{"formula": "tetragonal Ti3Au2Ga", "sg": "P4/mmm", "xc": "r2SCAN", "closest Ti–Ga contact distance [Å]": 2.79, "closest Ti–Au contact distance [Å]": 2.86}
{"formula": "orthorhombic K2NbO2F3", "sg": "Pnma", "xc": "r2SCAN shifted to the HSE06 gap", "direct optical absorption onset E_onset at 1 μm⁻¹ [eV]": 4.75, "computed excess of the optical onset over the energy gap [eV]": 0.00, "direct optical absorption onset E_onset at 10 μm⁻¹ [eV]": 5.00, "direct absorption coefficient at 589 nm [per μm]": 0.00, "theoretical maximum power conversion efficiency of a 0.5 μm thick solar cell from direct absorption [%]": 0.0}
{"formula": "black dioptase (copper(II) metasilicate)", "case": "neutral missing copper atom (v_Cu), Cu-rich growth conditions", "xc": "r2SCAN", "defect formation energy [eV]": 3.81}
{"formula": "orthorhombic ScZnAlSn", "sg": "Pmmm", "xc": "r2SCAN", "Vzz at the Sc nucleus [×10²¹ V/m²]": -0.86, "Sc quadrupolar asymmetry parameter ηQ": 0.00, "Sc NQCC (absolute value) [MHz]": 4.58, "max. NQR freq. (Sc) [MHz]": 0.982, "Vzz at the Zn nucleus [×10²¹ V/m²]": 2.94, "Zn quadrupolar asymmetry parameter ηQ": 0.98}
{"formula": "orthorhombic CaLaIrSn", "sg": "Pnma", "xc": "r2SCAN", "remark": "the magnetic order is undecided", "largest atomic magnetic moment [Bohr magnetons]": 0.12, "μ0M [T]": 0.08, "unsigned degree of spin polarisation at EF [%]": 11}
{"formula": "NdTe3", "sg": "Cmcm", "xc": "r2SCAN+rVV10", "mass per unit volume [g cm⁻³]": 6.98, "signed distance to the hull of all other phases (positive above) [meV per atom]": -19, "N(EF) [per eV per atom]": 0.20}
{"formula": "tetragonal AgCuGa2Se4", "sg": "I-4", "case": "conduction electrons", "xc": "r2SCAN + SOC", "remark": "The undoped crystal's own electrons and holes change the coefficient by 10 μV/K or more up to 10¹⁸ per cm³ at 900 K, and the second set's often at heavier doping and lower temperature too. Those values hang on the gap, and on giving electrons and holes the same relaxation time. r2SCAN usually makes a gap too narrow. HSE06 gives these bands a gap of 1.28 eV", "maximum power factor divided by relaxation time at 300 K [×10¹⁰ W/(m K² s)]": 1.1, "maximum power factor divided by relaxation time at 600 K [×10¹⁰ W/(m K² s)]": 3.0, "maximum power factor divided by relaxation time at 900 K [×10¹⁰ W/(m K² s)]": 5.5}
{"formula": "tetragonal Y3Rh2Au", "sg": "P4/mmm", "xc": "r2SCAN", "closest Y–Rh contact distance [Å]": 2.96, "closest Y–Au contact distance [Å]": 3.10}
{"formula": "trigonal HfP2O6F2", "sg": "P-3m1", "xc": "HSE06+BSE", "binding energy of the lowest Q = 0 exciton [eV]": 1.301, "n at 589 nm including e–h interaction": 1.709}
{"formula": "monoclinic Cd2Zn2TeSe3", "sg": "C2", "case": "neutral missing cadmium atom (v_Cd), Cd-rich growth conditions", "xc": "r2SCAN+rVV10", "total magnetic moment change ΔM [Bohr magnetons]": 0.0}
{"formula": "rhombohedral LaSb5O12", "sg": "R-3m", "case": "missing antimony atom (v_Sb), 6c position, (x, y, z) = (0, 0, 0.35), growth chemical potentials minimizing the defect's E_form", "xc": "r2SCAN with HSE06 band edges", "defect formation energy E^f for a mid-gap Fermi level [eV]": 4.79}
{"formula": "hexagonal BaZn(BO3)F", "sg": "P-6", "xc": "r2SCAN", "average net Bader charge per Ba atom [e]": 1.68, "average net Bader charge per Zn atom [e]": 1.37, "average net Bader charge per B atom [e]": 2.40, "average net Bader charge per O atom [e]": -1.54, "average net Bader charge per F atom [e]": -0.84}